First-principles data

With r2SCANh, we obtain for Lu3Ta2O9(OH) (#9) a conventional cell volume of 772.5 Å³ and a number of atoms in the cell of 64. With DFT (r2SCAN), we obtain for Sr4SbBr5 (C2/m) a conventional cell volume (20 atoms) of 773.2 Å³ and a volume per atom of 38.66 Å³.